Computed values

| Compound | Space group | System | Theory | Result |
|---|---|---|---|---|
| tetragonal CaIn5Mn | P4/mmm | - | DFT (r2SCAN) | volume-normalised absorption cross-section of a small spherical particle in water over 400–700 nm 12 μm²/μm³; volume-normalised absorption cross-section of a small spherical particle in water over 700–1350 nm 3.5 μm²/μm³ |
| NiPtAl2 | P4/mmm | on the lattice of RhPtAl2 | DFT-LDA | theoretical VBM–CBM gap 0.0 eV |
| monoclinic AsB3O6 | C2/c | - | DFT (r2SCAN) | formation energy -2.1 eV per atom |
| orthorhombic P3PdSi2 | Imm2 | fixed NiSi2P3 cell | PBEsol+DMFT | largest persistent d-electron local moment in the paramagnet 0.016 μ_B; largest instantaneous d-shell moment m_inst 0.752 μ_B; quasiparticle mass enhancement 1.020 |
| monoclinic As2Ba3Sb2Zn2 | C2/m | - | r²SCAN+rVV10 | elastic constant C46 4.4 GPa |
| orthorhombic Cl4LuNa | Pbcn | - | r²SCAN+rVV10 | shear elastic modulus 10.6 GPa; Young's modulus E 27.5 GPa; Poisson's ratio ν 0.30; density 3.61 g/cm3; K 22.0 GPa; elastic anisotropy (universal index) 0.33 |
| Mo0.5W0.5Se2 on MoSe2 | - | - | r²SCAN+rVV10 with HSE06 band edges | conduction band offset (top layer relative to the bottom layer) 0.157 eV |
| monoclinic Fe2OsP8Ru | C2/m | uniaxial strain ε = +2% along [001] | DFT (PBEsol) | lowest Γ-point phonon frequency excluding acoustic modes (imaginary reported as negative) 119.1 cm-1 |
| Y6PdBr10 | P-1 | - | r²SCAN+rVV10 | B/G 1.59; vl 3.02 km s⁻¹; shear-wave speed cs 1.77 km s⁻¹; mean acoustic wave velocity 1.96 km s⁻¹; Debye temperature θD 186 K; theoretical minimum κL 0.37 W m-1 K-1 |
| tetragonal FePtSn2Ta2 | I-42d | tin-119 Mössbauer spectra | DFT (r2SCAN) | Sn isomer shift relative to CaSnO3 or SnO2 1.36 mm/s; tin quadrupole splitting Δ 0.46 mm/s; main component Vzz of the EFG tensor at Sn -4.86 ×10²¹ V/m²; asymmetry parameter of the electric field gradient at Sn 0.93 |
| hexagonal Ga3Ti5 | P6_3/mcm | - | DFT (r2SCAN) | axial strain εa (%) at a volume strain of 1% 0.30; per cent change in c-axis length for a unit-cell volume change of 1 per cent 0.39 |
| Li3CuB3O7 | P-1 | - | DFT (r2SCAN) | B0 62 GPa |
| orthorhombic Au2In3Mg8 | Cmmm | - | DFT (r2SCAN) | mean Bader atomic volume of magnesium 8.3 Å^3; mean Bader atomic volume of gold 52.3 Å^3; mean Bader atomic volume of indium 42.6 Å^3 |
| Sr2CaZn3Sn4 | P-4m2 | - | DFT (r2SCAN) | hyperbolic bandwidth 0.54 eV; interband ε2 averaged over 800–2500 nm 19 |
| hexagonal BBeHf | P-6m2 | - | DFT (r2SCAN) | avg. Bader charge (Hf) 1.66 e; avg. Bader charge (Be) 1.23 e; avg. Bader charge (B) -2.89 e |
| monoclinic PdSbSe4 | C2/m | - | r²SCAN+rVV10 | main component Vzz of the EFG tensor at Sb 3.98 ×10²¹ V/m²; asymmetry parameter of the electric field gradient at Sb 0.78; Sb quadrupolar coupling constant CQ (absolute value) 52.2 MHz; highest nuclear quadrupole resonance frequency of antimony 14.3 MHz |